DFT results

[GFN1-xTB (tight binding)] GeSi7 (space group R-3m): volume of the conventional unit cell (hexagonal axes) = 561.1 Å³, number of formula units Z = 3, volume per atom = 23.38 Å³
[PET-OMAD-S+D3(BJ) (machine-learned potential)] SnCdTe2 (space group P-4m2): volume of the conventional unit cell (4 atoms) = 152.2 Å³
[SCAN] simple cubic Ge: volume of the conventional unit cell = 19.20 Å³, number of atoms in the cell = 1
[MACE-MPA-0 (machine-learned potential)] InO₃Sc (space group R3m): volume of the conventional unit cell (hexagonal axes, Z = 3) = 214.6 Å³
[r²SCAN] BaAuAgGe2 (space group I-4m2): volume of the conventional unit cell = 228.0 Å³, number of atoms in the cell = 10
[BEEF-vdW] columbite CaNb₂O₆: volume of the conventional unit cell (36 atoms) = 473.4 Å³
[r²SCAN] CoFe₃Sc₂ (space group P6₃/mmc): volume of the conventional unit cell (Z = 2) = 174.5 Å³
[GGA-PBE] BaNd₂O₁₀Ti₃ (space group P2₁/m): volume of the conventional unit cell (64 atoms) = 856.3 Å³, volume per atom = 13.38 Å³
[r2SCAN+rVV10] PtTlPb (space group F-43m): volume of the conventional unit cell = 294.8 Å³, number of atoms in the cell = 12
[WC] AsKMg₃O₃Zn (space group Amm2): volume of the conventional unit cell = 312.0 Å³, number of atoms in the cell = 18
[r²SCAN] Co₂GeSc (space group Fm3̄m): volume of the conventional unit cell = 210.6 Å³, number of atoms in the cell = 16
[GGA-PBE] Al₂MgMn₂Nd₅ (space group Cmcm): volume of the conventional unit cell = 1055 Å³, number of atoms in the cell = 40
[r²SCAN] B₈Mo₄PtTi₃ (space group Pmmm): volume of the conventional unit cell (16 atoms) = 164.0 Å³
[r2SCAN0] CaLu₂O₄ (space group Fd3̄m): volume of the conventional unit cell (Z = 8) = 833.8 Å³
[r²SCAN] As₃GeLi₃Te₇ (space group R3): volume of the conventional unit cell (hexagonal axes, Z = 3) = 1128 Å³
[LDA] Rb3KI4 (space group Cmmm): volume of the conventional unit cell = 683.9 Å³, number of formula units Z = 2, volume per atom = 42.74 Å³
[GGA-PBEsol] CGe5Si2 (space group P3m1): volume of the conventional unit cell (8 atoms) = 154.4 Å³
[r²SCAN] As₂LiNi₂ (space group I4/mmm): volume of the conventional unit cell (Z = 2) = 151.6 Å³, volume per atom = 15.16 Å³
[r²SCAN] N₂SnTi₃ (space group P6₃/mmc): volume of the conventional unit cell (Z = 2) = 151.4 Å³
[GGA-PBE] GaAl3O6 (space group R3): volume of the conventional unit cell (hexagonal axes, 30 atoms) = 271.5 Å³
[r²SCAN] K₂Na₂S₄Ti (space group P4̄): volume of the conventional unit cell (Z = 2) = 478.4 Å³
[PBE0] Ge₂Na₂O₃ (space group I2₁3): volume of the conventional unit cell = 413.0 Å³, number of atoms in the cell = 28, volume per atom = 14.75 Å³
[LDA] Cd3HgS2Te2 (space group R3m): volume of the conventional unit cell (hexagonal axes) = 692.9 Å³, number of formula units Z = 3
[vdW-DF3-opt2] Ba2CuZn (space group P63/mmc): volume of the conventional unit cell (Z = 2) = 286.2 Å³